{"formula": "K3BiHg2O6", "sg": "C2/m", "xc": "r²SCAN", "calculated min. direct gap (incl. SOC) [eV]": 1.78}
{"formula": "lithium tantalate", "sg": "C2/m", "xc": "r²SCAN", "calculated min. direct gap (incl. SOC) [eV]": 4.16, "lab value": "LiTaO3 (R3c): smallest direct gap = 4.9 eV (298 K)"}
{"formula": "LaY3Te6", "sg": "P21/m", "xc": "r²SCAN+rVV10", "calculated min. direct gap (incl. SOC) [eV]": 0.40}